Compound	Space group	Method	Result
Mn3Cr2Nb(PO4)6	P1	r²SCAN+U	bulk/shear modulus ratio 2.54; longitudinal sound velocity 7.22 km s⁻¹; transverse sound velocity 3.67 km s⁻¹; vm 4.12 km s⁻¹; Debye temperature θD 533 K; κ_min 1.5 W/m-K
rhombohedral Os2Sr6ON6	R-3, rhombohedral	r2SCAN	number of interstitial electrons per formula unit 0.21